Calculated properties

## Li₃Mn₂PuSe₆ [C2/m]
HSE06 results
calculated single-spin-channel band gap: 2.93 eV

## RbLi₂SbS₄ [I-42m]
HSE06 results
calculated lowest direct bandgap: 3.29 eV
calculated band gap with SOC: 3.29 eV
calculated lowest direct energy gap with spin–orbit effects: 3.29 eV

## β-CoGa(111), half a layer of Co termination above Ga
r2SCAN results
surface energy γ: 1.79 J m⁻²

## Sb₃SeS₃ [P-1]
r²SCAN+rVV10 results
bulk resistivity times mean free path along the axis where the product is largest: 327 ×10⁻¹⁶ Ω m²